Calculated properties

crystal  space group  functional  result
ZrIrSn  F-43m  DFT (r2SCAN)  volume of the unit cell 257.5 Å³; number of atoms in the cell 12
Cu<sub>4</sub>AlSi  P2<sub>1</sub>/m, no. 11  DFT (r2SCAN)  unit cell volume (Z = 2) 144.1 Å³
CuHg<sub>2</sub>GaS<sub>4</sub>  Fmm2, no. 42  SevenNet-l3i5 (machine-learned potential)  conventional cell volume (32 atoms) 731.0 Å³
L12 LuPt3  Pm-3m  r²SCAN+rVV10  conventional cell volume 65.64 Å³; number of formula units Z 1; volume per atom 16.41 Å³
anatase hafnium oxide  -  DFT (LDA)  cell volume V 163.0 Å³; number of formula units Z 4; volume per atom 13.58 Å³
PuRu<sub>3</sub>C  Pm-3m, no. 221  hybrid DFT (HSE06)  cell volume 70.05 Å³; number of atoms in the cell 5; volume per atom 14.01 Å³
ZnHf2O5  Cmcm  hybrid DFT (HSE06)  cell volume V (32 atoms) 429.8 Å³
TlAu<sub>2</sub>Sb  Pm, no. 6  rMS-RPBEl  cell volume (Z = 1) 90.60 Å³
Ta<sub>2</sub>Ti<sub>3</sub>NbW<sub>8</sub>Cr<sub>2</sub>  Pm, no. 6  PET-OMat-S (machine-learned potential)  volume of the conventional unit cell 255.8 Å³; number of atoms in the cell 16; volume per atom 15.99 Å³
OsBe4Si  F-43m  DFT (r2SCAN)  unit cell volume (24 atoms) 216.0 Å³
CdZnSe<sub>2</sub>  R3m, no. 160  DFT-PBE  unit-cell volume (hexagonal axes) 317.6 Å³; number of formula units Z 3
cubic lithium bismuthide  -  DFT-PBE  unit-cell volume 302.9 Å³; number of atoms in the cell 16; volume per atom 18.93 Å³